We ran r2SCAN on HfCo3 in Fm-3m and found that its M_tot is 4.3 μB per formula unit.